Simulation summary

Formula; Space group; System; Method; Result
Cu3Al; Pmmn; start: r²SCAN; G0W0@r²SCAN; "hot-electron lifetime at 2 eV (G0W0) 12.4 fs; single-shot GW inelastic MFP of excited electrons at 2 eV 14.0 nm; τ_h at 2 eV (G₀W₀) 18.2 fs; G0W0 hole inelastic mean free path at 2 eV 5.6 nm; single-shot GW inelastic MFP of excited electrons at 5 eV 3.9 nm"
YZnSn; No. 194; -; G0W0@r²SCAN; "hot-electron lifetime at 2 eV (G0W0) 8.7 fs; single-shot GW inelastic MFP of excited electrons at 2 eV 4.7 nm; single-shot GW inelastic MFP of excited electrons at 5 eV 1.1 nm; τ_h at 2 eV (G₀W₀) 8.3 fs; G0W0 hole inelastic mean free path at 2 eV 4.6 nm"
V3Ir2Pt; P4/mmm; start: r²SCAN; G0W0@r²SCAN; "hot-electron lifetime at 2 eV (G0W0) 3.7 fs; single-shot GW inelastic MFP of excited electrons at 2 eV 1.0 nm; τ_h at 2 eV (G₀W₀) 6.0 fs; G0W0 hole inelastic mean free path at 2 eV 2.6 nm; single-shot GW inelastic MFP of excited electrons at 5 eV 0.9 nm"
Sc3RhC4; No. 12; -; G0W0@r²SCAN; "hot-electron lifetime at 2 eV (G0W0) 6.7 fs; single-shot GW inelastic MFP of excited electrons at 2 eV 1.88 nm; single-shot GW inelastic MFP of excited electrons at 5 eV 0.4 nm; τ_h at 2 eV (G₀W₀) 5.5 fs; G0W0 hole inelastic mean free path at 2 eV 1.9 nm"